DFT results

Crystal & Symmetry & System & Functional & Remark & Result \\
\hline
AcSnF7 & P21 & - & r2SCAN & - & Ac-site V$_{zz}$ 19.1 ×10²¹ V/m²; EFG asymmetry parameter η at the Ac site 0.79; Sn-site V$_{zz}$ 1.08 ×10²¹ V/m²; EFG asymmetry parameter η at the Sn site 0.59 \\
Ba$_{3}$O$_{6}$Y$_{2}$ & I4/mmm, No. 139 & Ba monovacancy, site multiplicity 4, Wyckoff letter e, coordinates 0 0 0.18 & r2SCAN with HSE06 band edges & further charges may be stable & PL band width W(300 K) for electron capture by the -1 state 0.58 eV \\
Bi$_{2}$La$_{4}$Te & I$\bar{4}$2d, No. 122 & - & r2SCAN+rVV10 & - & ρλ product along the least favorable axis 36.0 ×10⁻¹⁶ Ω m² \\
Cs$_{2}$O$_{3}$Sn$_{2}$ & Pnma, No. 62 & - & r2SCAN+rVV10 & - & MFP below which phonons contribute 50% of κ$_{lat}$ at room temperature (r²SCAN, BTE) 20.0 nm; four-phonon scattering fraction for heat-carrying modes at room temperature from the Boltzmann transport equation with r2SCAN 9.5 % \\
Al$_{2}$Ca$_{3}$O$_{12}$Si$_{3}$ & Ia$\bar{3}$d, No. 230 & Al antisite on the Ca site & r2SCAN with HSE06 band edges & - & E(0/+) - E$_{VBM}$ 6.08 eV; E$_{CBM}$ - E(0/+) 0.98 eV; E(−/0) - E$_{VBM}$ 6.70 eV; E$_{CBM}$ - E(−/0) 0.36 eV \\
CaO$_{6}$SiTe & P$\bar{3}$1c, No. 163 & - & r2SCAN & - & formation energy relative to the convex hull 8 meV atom⁻¹; E$_{coh}$ 5.20 eV/atom; D$_{calc}$ 4.55 g/cc; formation energy per atom including spin-orbit coupling -2.300 eV/atom \\
cubic CaO(100)/orthorhombic perovskite NaMgF$_{3}$(010) interface, coincidence cell 2 & - & - & r2SCAN+rVV10 & - & interfacial work of separation 0.690 J m-2; closest atomic contact across the interface 2.23 Å; interfacial dipole -1.31 eV \\
O$_{3}$Sb$_{3}$Se & R$\bar{3}$, No. 148 & - & r2SCAN & - & bulk elastic modulus 22 GPa \\
NbSi$_{2}$Zr$_{2}$ & P4/mbm, No. 127 & - & r2SCAN & - & average Zr Bader charge 1.35 e; average Nb Bader charge 0.31 e; average Si Bader charge -1.50 e \\
Cr$_{3}$GaN & P$\bar{4}$m2, No. 115 & - & the RPA on formation and cohesion (on r2SCAN's orbitals) & - & atomisation energy per atom within the random phase approximation (RPA) 3.93 eV/atom; ΔE$_{f}$^RPA -0.258 eV/atom \\
Cmcm YGe(010) on Pbam PbZrO3(100) & - & - & r2SCAN+rVV10 with HSE06 band edges & this method failed a lab check: a barrier's change between two metals on one substrate & Schottky barrier height for electrons 1.34 eV; Schottky barrier height for holes 2.19 eV \\
SSe$_{3}$Zn$_{4}$ & P$\bar{4}$3m, No. 215 & - & r2SCAN & - & modulus of elasticity in shear 31.3 GPa; Young's modulus E 81.4 GPa; Poisson's ratio σ 0.30; D$_{calc}$ 5.02 g/cc; bulk modulus under hydrostatic loading 68.0 GPa; universal anisotropy 0.82 \\
SeTi$_{3}$ & I$\bar{4}$, No. 82 & - & r2SCAN & metallic, and in good metals electrons carry most of the heat & B/G ratio 2.16; speed of sound (longitudinal) 6.22 km/s; speed of sound (transverse waves) 3.33 km/s; mean acoustic wave velocity 3.71 km/s; Debye temperature (Θ$_{D}$) 437 K; amorphous limit of the lattice thermal conductivity 1.1 W m⁻¹ K⁻¹ \\
BrF$_{2}$InPb & P2$_{1}$/m, No. 11 & - & r2SCAN+rVV10 & - & minimum In–F interatomic distance 2.47 Å; minimum Pb–F interatomic distance 2.47 Å; minimum Pb–Br interatomic distance 3.09 Å \\
Tb2Pd2Pb & P4/mbm & - & r2SCAN & - & plasma frequency 4.25 eV; root-mean-square Fermi velocity 5.59 ×10⁵ m/s; bulk resistivity × electron mean free path 16.5 ×10⁻¹⁶ Ω m²; ω$_{p}$,min 3.66 eV; largest intraband plasma frequency 5.23 eV; resistivity × MFP along the best axis 12.6 ×10⁻¹⁶ Ω m² \\
Se$_{4}$Sr & C2/c, No. 15 & - & LDA & - & computed bandgap 0.4 eV \\
NbPbSe$_{2}$ & P6$_{3}$/mmc, No. 194 & - & r2SCAN+rVV10 & - & D$_{calc}$ 7.84 g/cc; energy relative to competing phases -18 meV atom⁻¹; E$_{coh}$ 4.66 eV/atom; Fermi-level density of states 0.45 per eV per atom \\
Ba2Rh2Sn & C2/c & - & r2SCAN & - & bulk elastic modulus 58 GPa \\
Al$_{2}$CoNi$_{3}$ & P2/m, No. 10 & - & SevenNet-l3i5 (machine-learned potential) & - & lowest Γ-point phonon frequency excluding acoustic modes (imaginary reported as negative) 110.3 1/cm \\
Y2Nb4Al3C3 & C2/c & - & r2SCAN & - & Y-site V$_{zz}$ 4.50 ×10²¹ V/m²; EFG asymmetry parameter η at the Y site 0.49 \\
tetragonal AlInP$_{2}$(112) [zincblende (110)]/tetragonal ZnSnP$_{2}$(110) heterojunction, coincidence cell 2 & - & - & HSE06 & not checked against measurements & valence band offset of AlInP$_{2}$ with respect to ZnSnP$_{2}$ -0.28 eV; conduction band offset of AlInP$_{2}$ with respect to ZnSnP$_{2}$ 0.19 eV \\
BaO$_{6}$PtTe & P312, No. 149 & - & HSE06 & - & computed direct band gap 3.96 eV; computed band gap with SOC 3.77 eV \\
Li3Ti4Pt4In3Sn & R3m & - & HSE06 & - & computed direct band gap 1.47 eV \\
BaS$_{5}$Sn$_{2}$ & Pccn, No. 56 & 300 K & r2SCAN+rVV10 & - & κ$_{ph}$ 1.7 W m⁻¹ K⁻¹; κ$_{L}$ (isotopically pure) 1.7 W m⁻¹ K⁻¹; κ$_{L}$ at 100 nm grain size 1.2 W m⁻¹ K⁻¹; lattice heat diffusivity 1.1 mm²/s; C$_{V}$ per unit volume 1.50 MJ/(m³ K); anharmonic phonon linewidth as a percentage of phonon frequency (weighted by heat capacity) 2.3 \\